According to r²SCAN+rVV10 shifted to the HSE06 gap, monoclinic NbCsOCl4 [C2] has a direct absorption edge (α = 1 μm⁻¹) of 3.85 eV, a computed E_onset − Eg of 0.13 eV, a direct absorption edge (α = 10 μm⁻¹) of 3.90 eV, a coefficient of direct absorption for 589 nm light of 0.00 per μm and a η_max of an ideal 0.5 μm thick solar cell (direct transitions only) of 0.2 %. According to r²SCAN+U shifted to the HSE06 gap, K2InMoF6 [Pmmn] has a direct absorption edge (α = 1 μm⁻¹) of 3.58 eV, a computed E_onset − Eg of 0.10 eV, a direct absorption edge (α = 10 μm⁻¹) of 4.12 eV, a coefficient of direct absorption for 589 nm light of 0.00 per μm and a η_max of an ideal 0.5 μm thick solar cell (direct transitions only) of 0.9 %.